DFT results

PrPtSn (space group Pnma) was studied in r²SCAN, where its shear elastic modulus equals 44.4 GPa, its Young's modulus E equals 117 GPa, its ν equals 0.32, its calculated density equals 10.7 g cm⁻³, its B equals 105 GPa and its AU equals 0.29.
ScCu3Ga2 (space group P63/mmc) was studied in r²SCAN, where its shear elastic modulus equals 55.0 GPa, its Young's modulus E equals 143 GPa, its ν equals 0.30, its calculated density equals 7.20 g cm⁻³, its B equals 117 GPa and its AU equals 0.08.
wurtz-stannite Ag₂CdGeS₄ was studied in r²SCAN, where its shear elastic modulus equals 15.7 GPa, its Young's modulus E equals 43.3 GPa, its ν equals 0.38, its calculated density equals 4.78 g cm⁻³, its B equals 58.4 GPa and its AU equals 0.33. As measured, it has a density of 4.8334 g/cm³ (orthorhombic, Pmn2_1, X-ray density).
Within r²SCAN, Bi₂MgPdO₆ (space group P2₁/c) is found to have a shear elastic modulus of 64.9 GPa, a Young's modulus E of 160 GPa, a ν of 0.23, a calculated density of 8.63 g cm⁻³, a B of 98.1 GPa and an AU of 0.17.
Within r²SCAN, Pd₂PtB (space group C2/c) is found to have a shear elastic modulus of 49 GPa and a Young's modulus E of 136 GPa.
Within r²SCAN, Ti4GeC3 (space group P63/mmc) is found to have a shear elastic modulus of 153 GPa, a Young's modulus E of 365 GPa, a ν of 0.20, a calculated density of 5.31 g cm⁻³, a B of 201 GPa and an AU of 0.01.
Within r²SCAN, Cs2RhAgH6 (space group P-3m1) is found to have a shear elastic modulus of 9.1 GPa, a Young's modulus E of 24.0 GPa, a ν of 0.31, a calculated density of 4.44 g cm⁻³, a B of 18.8 GPa and an AU of 9.1.
MgZr₂Se₄ (space group P2/m) was studied in r²SCAN, where its shear elastic modulus equals 39.2 GPa, its Young's modulus E equals 97.2 GPa, its ν equals 0.24, its calculated density equals 5.41 g cm⁻³, its B equals 61.9 GPa and its AU equals 0.13.